Calculated properties

formula  symmetry  theory  result
MgSiSe3  R-3  GGA-PBEsol  formation energy -0.6 eV per atom
Li2SiF6  P42/mnm  HSE06  volume 10 Å³ per atom